DFT results

Ni3Fe in P4/mmm, No. 123 was studied in rVV10 (remark: not the ground state), where its unit cell volume equals 45.04 Å³ and its number of atoms in the cell equals 4.
Zr3Y4O12 in P-1, No. 2 was studied in r²SCAN+rVV10, where its unit cell volume equals 249.8 Å³ and its number of formula units Z equals 1.
LiBiO3 in R3c was studied in r²SCAN-L, where its unit cell volume (hexagonal axes) equals 349.5 Å³, its number of formula units Z equals 6 and its volume per atom equals 11.65 Å³.
BaMnSn2 in I4/mmm was studied in PET-OMat-S (machine-learned potential), where its unit cell volume (16 atoms) equals 507.8 Å³.